Calculations on pyrite-type PtSb2 [Pa-3] (-0.75% (001) biaxial strain) with SevenNet-0 (machine-learned potential) yield a strain energy E_s of 0.919 meV per atom and an average in-plane stress (tensile positive) of -0.842 GPa.
Calculations on Ba3MgO [Pm-3m] (+2% biaxial strain in the (001) plane, other dimensions held) with LDA yield a lowest optical-branch frequency at the BZ center (negative for an imaginary mode) of 46.05 1/cm.